Calculated properties

Within r²SCAN shifted to the HSE06 gap+SOC, Ca3Y2UAs6 (space group C2/m) is found to have a long-wavelength refractive index of 3.45, a high-frequency dielectric constant of 11.9, a refractive index at a wavelength of 589 nm of 3.98, a birefringence in the long-wavelength limit of 0.235, an optical anisotropy Δn (589 nm) of 0.220 and a direct optical absorption onset E_onset at 1 μm⁻¹ of 1.24 eV.
Ir₂NbTaGe₂ (space group Pm) was studied in r²SCAN shifted to the HSE06 gap, where its long-wavelength refractive index equals 4.01, its high-frequency dielectric constant equals 16.1, its refractive index at a wavelength of 589 nm equals 4.89, its birefringence in the long-wavelength limit equals 0.002, its optical anisotropy Δn (589 nm) equals 0.029 and its direct optical absorption onset E_onset at 1 μm⁻¹ equals 2.16 eV.